Simulation summary

r²SCAN+SOC predicts that Fr$_{2}$CuCl$_{5}$ [P4/mmm, No. 123] (remark: another spin order may be lower) has a total magnetic moment of 1.23 μB/formula unit.
r²SCAN predicts that ScAlF$_{6}$ [Fm$\bar{3}$m, No. 225] has a total magnetic moment of 0.00 μB/formula unit.
r²SCAN gives Rb$_{2}$Cu$_{2}$HfTe$_{4}$ [P4$_{2}$/mcm, No. 132] a total magnetic moment of 0.00 μB/formula unit.
r²SCAN predicts that MgV$_{2}$O$_{4}$ [I4$_{1}$/amd, No. 141] has a total magnetic moment of 0.00 μB/formula unit.
r²SCAN+rVV10 gives K$_{3}$BiCd$_{2}$O$_{6}$ [C2/m, No. 12] a total magnetic moment of 0.00 μB/formula unit.
r²SCAN+U predicts that Fr$_{3}$PuO$_{4}$(OH)$_{2}$·3H$_{2}$O [C2/c, No. 15] has a total magnetic moment of 1.00 μB/formula unit.
HSE gives GdLaO$_{2}$ [C2/m, No. 12] (remark: another spin order may be lower) a total magnetic moment of 6.95 μB/formula unit.
GGA-PBE gives NaCO₂ [#14] a total magnetic moment of 0.00 μB/formula unit.
HSE predicts that ZrNbFe$_{2}$ [P4/mmm, No. 123] (remark: doubtful; another spin order may be lower) has a total magnetic moment of 3.01 μB/formula unit.
r²SCAN+rVV10 predicts that CsPdGa$_{4}$Ge$_{2}$ [P4/mmm, No. 123] has a total magnetic moment of 0.00 μB/formula unit.
r²SCAN+rVV10 predicts that Hg$_{3}$CdTe$_{4}$ [P$\bar{4}$3m, No. 215] has a total magnetic moment of 0.00 μB/formula unit.
r²SCAN+U predicts that copper molybdate-III has a total magnetic moment of 0.00 μB/formula unit.
r²SCAN gives okayamalite (Ca$_{2}$SiB$_{2}$O$_{7}$) a total magnetic moment of 0.00 μB/formula unit.
r²SCAN+rVV10 predicts that Nb$_{5}$Te [Cmmm, No. 65] has a total magnetic moment of 0.00 μB/formula unit.
HSE06+D3 gives Ga2SiF6 [Fm-3m] a total magnetic moment of 0.00 μB/formula unit.
r²SCAN+rVV10 predicts that MnTiTe$_{2}$ [Pnma, No. 62] has a total magnetic moment of 0.00 μB/formula unit.
r²SCAN predicts that olivine-type LiScSiO$_{4}$ has a total magnetic moment of 0.00 μB/formula unit.
GGA-PBEsol predicts that CuPH [P4/nmm, No. 129] has a total magnetic moment of 0.00 μB/formula unit.
GGA-PBE gives Rb2PdC2 [P-3m1] a total magnetic moment of 0.00 μB/formula unit.
PBE+U gives SrCo3O4 [P1] a total magnetic moment of 0.00 μB/formula unit.
SCAN predicts that MnCoNiCd [F$\bar{4}$3m, No. 216] (remark: another spin order may be lower) has a total magnetic moment of 5.61 μB/formula unit.
r²SCAN gives Sr$_{3}$SnS [Pnma, No. 62] a total magnetic moment of 0.00 μB/formula unit.
HSE predicts that VRhMn$_{2}$Se$_{8}$ [P$\bar{1}$, No. 2] (remark: another spin order may be lower) has a total magnetic moment of 6.36 μB/formula unit.
GGA-PBE predicts that Li4Sm3Ge4 [Immm] (remark: 4f moments left out) has a total magnetic moment of 0.00 μB/formula unit.
r²SCAN predicts that Li$_{2}$PbSn [I4/mmm, No. 139] has a total magnetic moment of 0.00 μB/formula unit.
r²SCAN gives YRhB [P6$_{3}$/mmc, No. 194] a total magnetic moment of 0.00 μB/formula unit.
GGA-PBE gives CoFePt$_{6}$ [I4/mmm, No. 139] a total magnetic moment of 0.00 μB/formula unit.
AM05 predicts that Mn$_{2}$Fe$_{2}$HfZrSi$_{4}$ [C222, No. 21] (remark: another spin order may be lower) has a total magnetic moment of 7.55 μB/formula unit.
r²SCAN predicts that CsNb(PO$_{4}$)$_{2}$ [C2/m, No. 12] has a total magnetic moment of 0.00 μB/formula unit.
DFT-LDA gives SbFeO3 [P4mm] a total magnetic moment of 0.00 μB/formula unit.
r²SCAN gives Ni$_{2}$Pd$_{3}$Au [P4mm, No. 99] (remark: the magnetic order is undecided) a total magnetic moment of 0.00 μB/formula unit.
r²SCAN predicts that Ca2HfCrO6 [Pm] (remark: another spin order may be lower) has a total magnetic moment of 2.0 μB/formula unit.